{"formula": "Ga4Al2PSb5", "sg": "R3", "xc": "PET-OMat-S (machine-learned potential)", "volume of the unit cell (hexagonal axes, Z = 3) [Å³]": 1024, "volume per atom [Å³]": 28.45}
{"formula": "SbGa2Al2N5", "sg": "R3m", "xc": "HSE06 hybrid DFT", "cell volume V (hexagonal axes) [Å³]": 356.3, "number of atoms in the cell": 30}